Simulation summary

compound, symmetry, method, ΔHf [eV per atom], measured
orthorhombic Nb2O5, #59, HSE06+D3(BJ), -2.66, "Nb2O5 (α, P2/m): formation enthalpy = -1899.5 kJ/mol (298 K)"
tetragonal PdSe, #131, DFT-r2SCAN, -0.35, -